First-principles data

According to DFT (r2SCAN), SrRu2Ga2B [P4/mmm] has a plasma frequency ωp of 3.98 eV, a r.m.s. Fermi speed of 5.35 ×10⁵ m/s, a resistivity–mean free path product (ρλ) of 17.2 ×10⁻¹⁶ Ω m², a smallest principal plasma frequency of 3.77 eV, a maximum Drude plasma frequency of 4.08 eV and a figure of merit ρλ along the optimal transport axis of 16.5 ×10⁻¹⁶ Ω m².